- ZnAgHf (P-6m2, hexagonal): r²SCAN atomic volume 17.4 Å^3/atom
- Bi$_2$AgPt (P-3m1, trigonal): r2SCAN+rVV10 formation energy per atom -0.14 eV per atom
- Mo$_3$Ta (P4/nmm, tetragonal): r²SCAN DOS(E$_F$) (with SOC) 0.36 per eV per atom
- HgRh$_2$Nb (I4/mmm, tetragonal), biaxially strained by +2% in the (001) plane: SevenNet-l3i5 (machine-learned potential) (remark: doubtful: it relaxed to a cell whose proportions differ from the given one's by over 8%) lowest ω$_{opt}$(Γ) (< 0 if imaginary) -45.02 1/cm
- C$_6$H$_4$CuN$_6$O$_2$ (P2$_1$/m, monoclinic): HSE06 calculated energy band gap 3.91 eV
- Sr2AuBi (Fm-3m), share: 10: HSE06 with 10% exact exchange HSE06 band gap with 10% exact exchange 0.50 eV
- RuLa$_2$Si$_3$ (Fmmm, orthorhombic): r²SCAN average partial charge on lanthanum by Bader partitioning 1.51 e, average partial charge on ruthenium by Bader partitioning -1.19 e, average partial charge on silicon by Bader partitioning -0.61 e
- C$_6$H$_{16}$Cl$_4$N$_2$O$_4$Pd (P-1, triclinic): r2SCAN+rVV10 V$_{zz}$(N) 2.03 ×10²¹ V/m², EFG asymmetry parameter η at the N site 0.25, magnitude of C$_Q$(N) 1.00 MHz, N NQR frequency ν$_{NQR}$ (highest line) 0.814 MHz
- Y2N (R-3m): rev-vdW-DF2 formation energy per atom -1.22 eV per atom
- In$_5$S$_5$Br (Pmn2$_1$, orthorhombic): HSE06 calculated smallest valence-to-conduction band separation at the same k-point 1.87 eV, calculated band gap with SOC 1.75 eV
- CuC$_3$N$_3$H$_4$Br (P-1, triclinic), valence-band holes: HSE06 + SOC (remark: The holes are so heavy that they may hop rather than move in bands, which the calculation assumes) peak thermoelectric power factor per relaxation time at 300 K 7.4 ×10¹⁰ W/(m K² s)
- AlMgYSe$_4$ (Imma, orthorhombic), N$_{\mathrm{Se}}$ center, 8h position, fractional coordinates 0, 0.01, 0.75: r2SCAN+rVV10 with HSE06 band edges (remark: further charges may be stable) unpaired electron number in the q = 0 state 1, unpaired electron number in the q = -1 state 0.00